Computed values

| Compound | Symmetry | System | Theory | Result |
|---|---|---|---|---|
| Ni₃PtCo₂ | Amm2 | - | PBEsol+DMFT | largest screened d-shell local moment in the paramagnetic phase 1.298 μ_B; largest instantaneous d-shell magnetic moment 1.775 μ_B; mass enhancement factor 2.598 |
| Ni₂SrP₂ | I4/mmm | +2.4% biaxial strain in the (110) plane, other dimensions held | PBEsol+DMFT | largest screened d-shell local moment in the paramagnetic phase 0.058 μ_B; largest instantaneous d-shell magnetic moment 1.007 μ_B; mass enhancement factor 1.200 |
| ordered TiW₀.₅Mo₀.₅SSe₃ | Pmm2 | -2% biaxial strain in the (010) plane | PBEsol+DMFT | largest screened d-shell local moment in the paramagnetic phase 0.188 μ_B; largest instantaneous d-shell magnetic moment 1.754 μ_B; mass enhancement factor 1.075 |
| NbHf₂S₅Te | P3m1 | - | PBEsol+DMFT | largest screened d-shell local moment in the paramagnetic phase 0.278 μ_B; largest instantaneous d-shell magnetic moment 1.698 μ_B; mass enhancement factor 1.164 |
| ZrMnCuS₄ | Imma | sulfur-site nitrogen (N_S) (next to 1 Cu, 1 Mn and 2 Zr), 1 in 16 | PBEsol+DMFT | largest screened d-shell local moment in the paramagnetic phase 3.971 μ_B; largest instantaneous d-shell magnetic moment 4.088 μ_B |
| R-phase bismuth ferrite | - | +2% biaxial strain in the (11-20) plane | PBEsol+DMFT | largest screened d-shell local moment in the paramagnetic phase 4.696 μ_B; largest instantaneous d-shell magnetic moment 4.723 μ_B |
| rhombohedral NiLaO₃ | - | - | PBEsol+DMFT | largest screened d-shell local moment in the paramagnetic phase 0.575 μ_B; largest instantaneous d-shell magnetic moment 1.357 μ_B |
| NiCoRh₂ | C2/m | - | PBEsol+DMFT | largest screened d-shell local moment in the paramagnetic phase 1.141 μ_B; largest instantaneous d-shell magnetic moment 1.763 μ_B; mass enhancement factor 2.199 |
| thiospinel Rh₂NiS₄ | - | - | PBEsol+DMFT | largest screened d-shell local moment in the paramagnetic phase 0.200 μ_B; largest instantaneous d-shell magnetic moment 1.206 μ_B; mass enhancement factor 1.295 |
| Fe5GaIn2 | P4/mmm | at 20 GPa | PBEsol+DMFT | largest screened d-shell local moment in the paramagnetic phase 2.513 μ_B; largest instantaneous d-shell magnetic moment 2.729 μ_B |
| Ti4CrN4 | I4/m | +1.2% biaxial strain in the (001) plane | PBEsol+DMFT | largest screened d-shell local moment in the paramagnetic phase 1.278 μ_B; largest instantaneous d-shell magnetic moment 2.319 μ_B; mass enhancement factor 1.890 |
| Al₆Fe₅ | Immm | -0.5% biaxial strain in the (010) plane | PBEsol+DMFT | largest screened d-shell local moment in the paramagnetic phase 1.639 μ_B; largest instantaneous d-shell magnetic moment 2.139 μ_B |
| Ni₂YLaGe₄ | Amm2 | -0.75% biaxial strain in the (001) plane | PBEsol+DMFT | largest screened d-shell local moment in the paramagnetic phase 0.049 μ_B; largest instantaneous d-shell magnetic moment 0.985 μ_B; mass enhancement factor 1.099 |
| Bi₂PtNiO₈ | P2/m | neutral nickel-on-bismuth antisite (Ni_Bi), 24-atom cell | PBEsol+DMFT | largest screened d-shell local moment in the paramagnetic phase 1.567 μ_B; largest instantaneous d-shell magnetic moment 1.728 μ_B |
| Co₃Cs₂S₄ | C2/m | - | PBEsol+DMFT | largest screened d-shell local moment in the paramagnetic phase 2.807 μ_B; largest instantaneous d-shell magnetic moment 2.845 μ_B |
| RuTi₂Si₂ | C2/m | - | PBEsol+DMFT | largest screened d-shell local moment in the paramagnetic phase 0.150 μ_B; largest instantaneous d-shell magnetic moment 1.626 μ_B; mass enhancement factor 1.170 |
| RuCaSrH₆ | F-43m | - | PBEsol+DMFT | largest screened d-shell local moment in the paramagnetic phase 0.000 μ_B; largest instantaneous d-shell magnetic moment 1.191 μ_B |
| HgPt₂Fe | P4/mmm | on the lattice of FePt2Zn | PBEsol+DMFT | largest screened d-shell local moment in the paramagnetic phase 2.603 μ_B; largest instantaneous d-shell magnetic moment 2.818 μ_B |
| MgHf2Ni9 | P4/mmm | +0.8% biaxial strain in the (001) plane | PBEsol+DMFT | largest screened d-shell local moment in the paramagnetic phase 0.292 μ_B; largest instantaneous d-shell magnetic moment 1.012 μ_B; mass enhancement factor 1.654 |
| Zn₂Pt₃Fe | P4/mmm | - | PBEsol+DMFT | largest screened d-shell local moment in the paramagnetic phase 2.850 μ_B; largest instantaneous d-shell magnetic moment 2.975 μ_B |
| ordered Mn₂FeGe₀.₅Si₀.₅ | P-4m2 | neutral germanium-on-manganese antisite (Ge_Mn) (site 1 of 3), 32-atom cell | PBEsol+DMFT | largest screened d-shell local moment in the paramagnetic phase 2.925 μ_B; largest instantaneous d-shell magnetic moment 3.219 μ_B |
| FeSc₂C₂ | C2/m | - | PBEsol+DMFT | largest screened d-shell local moment in the paramagnetic phase 0.669 μ_B; largest instantaneous d-shell magnetic moment 1.853 μ_B; mass enhancement factor 1.764 |
| Ir₃Cr | P6₃/mmc | neutral chromium vacancy (V_Cr), 24-atom cell | PBEsol+DMFT | largest screened d-shell local moment in the paramagnetic phase 0.360 μ_B; largest instantaneous d-shell magnetic moment 2.072 μ_B |
| Ni₂Pt₂CoMn | P2 | - | PBEsol+DMFT | largest screened d-shell local moment in the paramagnetic phase 3.560 μ_B; largest instantaneous d-shell magnetic moment 3.721 μ_B |
| BaCoAuP | P4/nmm | (100) surface, 5.7 Å film | PBEsol+DMFT | largest screened d-shell local moment in the paramagnetic phase 0.220 μ_B; largest instantaneous d-shell magnetic moment 1.379 μ_B; mass enhancement factor 1.228 |
| MnPt4 | I4/m | - | PBEsol+DMFT | largest screened d-shell local moment in the paramagnetic phase 3.929 μ_B; largest instantaneous d-shell magnetic moment 4.037 μ_B |
| CoTa₂ | I4/mcm | -2% biaxial strain in the (001) plane | PBEsol+DMFT | largest screened d-shell local moment in the paramagnetic phase 0.089 μ_B; largest instantaneous d-shell magnetic moment 1.424 μ_B; mass enhancement factor 1.067 |
| Cu₂NiMn | I4/mmm | - | PBEsol+DMFT | largest screened d-shell local moment in the paramagnetic phase 3.515 μ_B; largest instantaneous d-shell magnetic moment 3.662 μ_B |
| C11H15CuCl2N2O2 | P1 | - | PBEsol+DMFT | largest screened d-shell local moment in the paramagnetic phase 0.032 μ_B; largest instantaneous d-shell magnetic moment 0.741 μ_B |
| PtZrVS₆ | P3m1 | on the lattice of HfZrPtS6 | PBEsol+DMFT | largest screened d-shell local moment in the paramagnetic phase 1.183 μ_B; largest instantaneous d-shell magnetic moment 1.994 μ_B; mass enhancement factor 2.111 |
| L12 Fe₃Ge | - | -0.8% biaxial strain in the (001) plane | PBEsol+DMFT | largest screened d-shell local moment in the paramagnetic phase 1.770 μ_B; largest instantaneous d-shell magnetic moment 2.316 μ_B |
| SrRuP | P4/nmm | - | PBEsol+DMFT | largest screened d-shell local moment in the paramagnetic phase 0.040 μ_B; largest instantaneous d-shell magnetic moment 1.418 μ_B; mass enhancement factor 1.052 |